DFT results

With PBEsol, we obtain for wurtzite zinc oxide a volume of the conventional unit cell of 47.11 Å³ and a number of formula units Z of 2.
Calculations on monoclinic GaSeI (C2/m) with LDA yield a volume of the conventional unit cell of 356.5 Å³ and a number of atoms in the cell of 12.
Calculations on monoclinic K₂TlGaSe₆ (Cm) with PBEsol yield a volume of the conventional unit cell of 560.5 Å³, a number of formula units Z of 2 and a volume per atom of 28.02 Å³.
Calculations on tetragonal Ni₆ZnIn (P4/mmm) with r2SCAN yield a volume of the conventional unit cell of 94.88 Å³, a number of formula units Z of 1 and a volume per atom of 11.86 Å³.
Calculations on NaTl2AlF6 (Fm-3m) with r²SCAN+rVV10 yield a volume of the conventional unit cell of 560.8 Å³, a number of atoms in the cell of 40 and a volume per atom of 14.02 Å³.
Calculations on cubic PdCuZnAl (F-43m) with r²SCAN+rVV10 yield a volume of the conventional unit cell (Z = 4) of 213.0 Å³.
Calculations on cubic Ba₂SrSbO₆ (Fm-3m) with r2SCAN yield a volume of the conventional unit cell of 658.0 Å³, a number of formula units Z of 4 and a volume per atom of 16.45 Å³.
With MACE-MPA-0 (machine-learned potential), we obtain for monoclinic barium carbonate a volume of the conventional unit cell of 165.6 Å³ and a number of formula units Z of 2.
Calculations on tetragonal RbAgC₂ (P4/mmm) with PET-MAD-S 1.6+D3(BJ) (machine-learned potential) yield a volume of the conventional unit cell (4 atoms) of 104.0 Å³.
Calculations on Fr2LiTaTe4 (Fddd) with r²SCAN+rVV10 yield a volume of the conventional unit cell (Z = 8) of 2683 Å³.
With r2SCAN, we obtain for trigonal Rb₂PtGe₂ (P-3m1) a volume of the conventional unit cell (5 atoms) of 210.1 Å³.
With HSEsol, we obtain for rhombohedral BeAl₂Se₄ (R3m) a volume of the conventional unit cell (hexagonal axes) of 437.6 Å³ and a number of formula units Z of 3.
Calculations on monoclinic TaNbSnO₆ (Cm) with PBEsol yield a volume of the conventional unit cell (Z = 2) of 259.2 Å³.
Calculations on trigonal ScGe₂SbS₅ (P3m1) with rev-vdW-DF2 yield a volume of the conventional unit cell (9 atoms) of 192.2 Å³.
Calculations on orthorhombic Li₃BrI₂ (Imm2) with HSE06 yield a volume of the conventional unit cell (Z = 2) of 361.2 Å³ and a volume per atom of 30.10 Å³.
Calculations on rhombohedral SnPbGe₂ (R3m) with MACE-MPA-0 (machine-learned potential) yield a volume of the conventional unit cell (hexagonal axes, 12 atoms) of 363.9 Å³.